Calculated properties

Calculations on electron transport in orthorhombic La2ZnSnS5 [Cmc21] with r2SCAN+SOC (remark: The undoped crystal's own electrons and holes change the coefficient by 10 μV/K or more up to 10¹⁹ per cm³ at 900 K, and the second set's often at heavier doping and lower temperature too. Those values hang on the gap, and on giving electrons and holes the same relaxation time. r2SCAN usually makes a gap too narrow. HSE06 gives these bands a gap of 1.09 eV) yield a Seebeck coefficient at 900 K and a carrier concentration of 1e+18 cm⁻³ of -220 μV/K, a Seebeck coefficient at 900 K and a carrier concentration of 1e+19 cm⁻³ of -420 μV/K, a Seebeck coefficient at 900 K and a carrier concentration of 1e+20 cm⁻³ of -247 μV/K and a Seebeck coefficient at 900 K and a carrier concentration of 1e+21 cm⁻³ of -70 μV/K.
With HSE06+SOC, we obtain for electron transport in monoclinic Ga7BN8 [Cm] a Seebeck coefficient at 900 K and a carrier concentration of 1e+18 cm⁻³ of -460 μV/K, a Seebeck coefficient at 900 K and a carrier concentration of 1e+19 cm⁻³ of -267 μV/K and a Seebeck coefficient at 900 K and a carrier concentration of 1e+20 cm⁻³ of -104 μV/K.
Calculations on hole-type charge carriers in monoclinic Bi14O16(SeO4)5 [C2] with r2SCAN+SOC (remark: The holes are so heavy that they may hop rather than move in bands, which the calculation assumes) yield a Seebeck coefficient at 900 K and a carrier concentration of 1e+18 cm⁻³ of 784 μV/K, a Seebeck coefficient at 900 K and a carrier concentration of 1e+19 cm⁻³ of 586 μV/K, a Seebeck coefficient at 900 K and a carrier concentration of 1e+20 cm⁻³ of 388 μV/K and a Seebeck coefficient at 900 K and a carrier concentration of 1e+21 cm⁻³ of 195 μV/K.
Calculations on electron transport in rhombohedral ScNbNi2Sn2 [R3m] with HSE06+SOC yield a Seebeck coefficient at 900 K and a carrier concentration of 1e+18 cm⁻³ of -191 μV/K, a Seebeck coefficient at 900 K and a carrier concentration of 1e+19 cm⁻³ of -319 μV/K, a Seebeck coefficient at 900 K and a carrier concentration of 1e+20 cm⁻³ of -308 μV/K and a Seebeck coefficient at 900 K and a carrier concentration of 1e+21 cm⁻³ of -130 μV/K.